Simulation summary

trigonal BaInAlF₆ (space group P3m1), at 300 K
functional: r²SCAN
lattice thermal conductivity: 0.87 W/(m·K)
lattice contribution to thermal conductivity in the isotopically pure limit: 0.87 W/(m·K)
phonon thermal conductivity κph in grains of size 100 nm: 0.84 W/(m·K)
thermal diffusivity due to phonons: 0.36 mm²/s
volumetric heat capacity at constant volume: 2.44 MJ/(m³ K)
anharmonic linewidth/frequency (heat-capacity-weighted, %): 7.0

TaSe5 (space group Cmcm), +0.5% biaxial strain in the (100) plane
functional: r2SCAN+D3(BJ)
V/N: 24.9 Å³ per atom

Li2TaNbO6 (space group R3), Ti on Ta's site
functional: HSE06
remark: further charges may be stable
(3+/2+) thermodynamic transition level above the valence band edge: 1.24 eV
(3+/2+) thermodynamic transition level below the conduction band edge: 3.91 eV
(2+/-) thermodynamic transition level above the valence band edge: 1.32 eV
(2+/-) thermodynamic transition level below the conduction band edge: 3.83 eV

orthorhombic titanium oxybromide (TiOBr) (space group Pmmn)
functional: MS2
remark: in its own antiferromagnetic order
magnetic moment per atom: 0.00 μ_B/atom

cubic ZnTe(100) covered by tetragonal FePd(001)
functional: r2SCAN+rVV10
remark: this method failed a lab check: work of separation
separation work: 2.03 J m⁻²

NaScSn2F8 (space group P-1)
functional: r2SCAN+rVV10
hole mass 8° off the c-axis: 1.8 mₑ
hole effective mass mh* at 5° to the [11̄0] axis: 3.5 mₑ
hole effective mass mh* at 19° to the [111̄] axis: 9.2 mₑ

monoclinic KRbLi₂ZrTe₄ (space group P2)
functional: TASK
remark: doubtful
conduction-band effective mass: 1.57 mₑ

tetragonal Sr₂Au₄Ga₃Si (space group P4̄m2)
functional: r²SCAN
number of 5d electrons per gold atom in filled states: 9.6
DOS-weighted average of E − EF over occupied Au 5d states: -5.24 eV
number of 4s electrons per gallium atom in filled states: 1.5
DOS-weighted average of E − EF over occupied Ga 4s states: -6.42 eV
number of 4p electrons per gallium atom in filled states: 2.5
DOS-weighted average of E − EF over occupied Ga 4p states: -3.09 eV

tetragonal Fe₂CoGa (space group P4/mmm)
functional: r²SCAN
volume scaling exponent of the magnetic moment: 0.74
bulk modulus: 158 GPa

In3Al2As4Sb (space group Imm2)
functional: r2SCAN+D3(BJ)
E_form: -0.38 eV/atom

monoclinic Ba₃Pd₄Al₂ (space group C2/m)
functional: r²SCAN
Bader partial charge averaged over Ba sites: 1.17 e
Bader partial charge averaged over Pd sites: -1.44 e
Bader partial charge averaged over Al sites: 1.12 e

MgB4 (space group Pnma), temperature: 900, bands: hse06, carriers: electrons, doping: 19
functional: strained cells' levels (r2SCAN, without spin-orbit coupling)
deformation potential constant E1 for electrons: 1.9 eV

SrMg6Ga2 (space group P4/mmm), neutral Sr vacancy, 36-atom cell, from the pure elements
functional: LDA
remark: doubtful: it includes the strain energy of another functional's geometry
E_form: 3.21 eV

ScAl7N8 (space group Cm), O on N's site, site 2a at 0.76 0 0.65, in the growth that favours it most
functional: r2SCAN with HSE06 band edges
remark: further charges may be stable
formation energy at the VBM for charge state +1: -2.72 eV
formation energy at the VBM for charge state -1: 7.30 eV
formation energy at the VBM for charge state -2: 12.90 eV
formation energy at the VBM for charge state -3: 18.41 eV

orthorhombic Y₂Pd₂Si₃ (space group Cmcm)
functional: r²SCAN
free-carrier plasma frequency: 2.65 eV
root-mean-square Fermi velocity: 3.43 ×10⁵ m/s
figure of merit ρ0λ: 27.2 ×10⁻¹⁶ Ω m²
lowest free-carrier plasma energy: 2.03 eV
max. plasma freq.: 3.45 eV
resistivity–mean free path product along the best axis: 17.2 ×10⁻¹⁶ Ω m²

tetragonal CrFe₄Al₃ (space group P4/mmm)
functional: r²SCAN
magnetic moment per atom: 0.00 μ_B/atom